Computed values

Ta₂Ru (#139); PBEsol+DMFT; electronic heat capacity coefficient γ: 9.021 mJ/(mol K²)
CaNi₂Al₉ (#141); DFT-r2SCAN; energy above hull: 33 meV/atom; cohesive energy: 3.98 eV/atom; states at Fermi level: 0.32 per eV per atom; unenhanced Sommerfeld coefficient: 9.0 mJ/(mol K²); density: 3.47 g/cm³
KAg2HfCl8 (P-1); r2SCAN+rVV10; energy above hull: 74 meV/atom; cohesive energy: 3.55 eV/atom; states at Fermi level: 0.14 per eV per atom; unenhanced Sommerfeld coefficient: 3.8 mJ/(mol K²); density: 3.87 g/cm³; formation energy with spin-orbit coupling: -1.514 eV/atom
Li3Nd3W2O12 (Ia-3d); DFT-r2SCAN; isochoric heat capacity (50 K): 56 J/(mol K); isochoric heat capacity (100 K): 142 J/(mol K); isochoric heat capacity (200 K): 288 J/(mol K); isochoric heat capacity (298 K): 374 J/(mol K); isochoric heat capacity (600 K): 460 J/(mol K); isochoric heat capacity (1000 K): 484 J/(mol K)
Ce₂PtIn₈ (#123); DFT-r2SCAN; energy above hull: 0.0 meV/atom; cohesive energy: 3.57 eV/atom; states at Fermi level: 0.45 per eV per atom; unenhanced Sommerfeld coefficient: 11.6 mJ/(mol K²); density: 8.50 g/cm³; formation energy with spin-orbit coupling: -0.585 eV/atom
Fe2Ir (Cmcm); PBEsol+DMFT (remark: not the ground state); electronic heat capacity coefficient γ: 14.490 mJ/(mol K²)
VFeRu₂ (#225); DFT-r2SCAN; energy above hull: 0.0 meV/atom; cohesive energy: 5.70 eV/atom; states at Fermi level: 0.29 per eV per atom; unenhanced Sommerfeld coefficient: 2.68 mJ/(mol K²); density: 9.67 g/cm³
Y₂ZnFe₃ (#166); PBEsol+DMFT; electronic heat capacity coefficient γ: 72.72 mJ/(mol K²)
TiC (#194), at 6 GPa; PBEsol+DMFT; electronic heat capacity coefficient γ: 1.352 mJ/(mol K²); vs measured: TiC (B1 (NaCl type), Fm-3m) at ambient pressure: Sommerfeld coefficient 0.51 mJ/(mol K²)
Ti₆Al₂C (#225); PBEsol+DMFT; electronic heat capacity coefficient γ: 68.364 mJ/(mol K²)
Zr4InSiC2 (P-6m2); DFT-r2SCAN; energy above hull: 105 meV/atom; cohesive energy: 6.46 eV/atom; states at Fermi level: 0.35 per eV per atom; unenhanced Sommerfeld coefficient: 6.64 mJ/(mol K²); density: 6.37 g/cm³
TiNi2 (Fd-3m), -1.6% uniaxial strain along [001]; PBEsol+DMFT; electronic heat capacity coefficient γ: 11.202 mJ/(mol K²)
HfTiMn₄ (#160), double counting: fixed, bands: pbesol, kelvin: 600; PBEsol+DMFT at 600 K with a fixed double counting; magnetic ions' share of the states at the poorer edge of the gap by DMFT, taken as 0 if there is no gap or a wide band sets it: 0.00 %; electronic heat capacity coefficient by DMFT: 74.4 mJ/(mol K²)
Y₂Zr₃Ga₄ (#14); DFT-r2SCAN; energy above hull: 6 meV/atom; cohesive energy: 4.75 eV/atom; states at Fermi level: 0.55 per eV per atom; unenhanced Sommerfeld coefficient: 11.61 mJ/(mol K²); density: 6.20 g/cm³
jeppeite (K₂Ti₆O₁₃) (#12); DFT-r2SCAN; vibrational entropy (50 K): 19 J/(mol K); vibrational entropy (100 K): 84 J/(mol K); vibrational entropy (200 K): 244 J/(mol K); vibrational entropy (298 K): 386 J/(mol K); vibrational entropy (600 K): 697 J/(mol K); vibrational entropy (1000 K): 951 J/(mol K)
BaSr₂Ti₂O₇ (#139); r2SCAN, harmonic, at constant volume; harmonic heat capacity at 298 K by r2SCAN: 246 J/(mol K)
SrAu₃In₃ (#59); DFT-r2SCAN; density at 300 K: 10.17 g/cm³; static bulk modulus: 72 GPa; bulk modulus at 0 K: 71 GPa; bulk modulus at 300 K: 66 GPa; heat capacity at constant pressure at 300 K: 179.2 J/(mol K); specific heat at 300 K: 0.175 J/(g K)
ZrFe₄Ge₂ (#58); PBEsol+DMFT at 600 K with a fixed double counting; magnetic ions' share of the states at the poorer edge of the gap by DMFT, taken as 0 if there is no gap or a wide band sets it: 0.00 %; electronic heat capacity coefficient by DMFT: 190.4 mJ/(mol K²)
Sr₂Ag₄AlSn₃ (#115); DFT-r2SCAN; energy above hull: 42 meV/atom; cohesive energy: 3.18 eV/atom; states at Fermi level: 0.41 per eV per atom; unenhanced Sommerfeld coefficient: 9.6 mJ/(mol K²); density: 6.73 g/cm³; formation energy with spin-orbit coupling: -0.339 eV/atom
(112̄0) TaFeB₄ surface (#191), 6.2 Å thick layer; PBEsol+DMFT; electronic heat capacity coefficient γ: 20.334 mJ/(mol K²)
Zr₈Pt₃Ag (#123); DFT-r2SCAN; energy above hull: 38 meV/atom; cohesive energy: 6.06 eV/atom; states at Fermi level: 0.48 per eV per atom; unenhanced Sommerfeld coefficient: 13.4 mJ/(mol K²); density: 9.69 g/cm³; formation energy with spin-orbit coupling: -0.595 eV/atom
PdHf₂O₆ (#150); PET-MAD, harmonic, at constant volume, on a structure that the potential relaxed and DFT didn't; harmonic heat capacity at 298 K by a learned potential: 169.2 J/(mol K)
(001) TaNb₂O₆ surface (#136), 8.7 Å thick layer; PBEsol+DMFT; electronic heat capacity coefficient γ: 12.618 mJ/(mol K²)
FeNbTe₃ (#11); r2SCAN+rVV10; vibrational entropy (50 K): 27.0 J/(mol K); vibrational entropy (100 K): 74.5 J/(mol K); vibrational entropy (200 K): 146.0 J/(mol K); vibrational entropy (298 K): 192.5 J/(mol K); vibrational entropy (600 K): 278.0 J/(mol K); vibrational entropy (1000 K): 341.0 J/(mol K)